First-principles data

| formula | symmetry | case | method | remark | cell volume per atom [Å³/atom] |
|---|---|---|---|---|---|
| ScPd6In5 | Cmmm | - | DFT-r2SCAN | - | 17.4 |
| Cr$_{2}$HfN$_{5}$Ti$_{2}$ | R3m | ordered R3m structure with 10% unlike-atom pairs | DFT-PBEsol | not the ground state | 9.4 |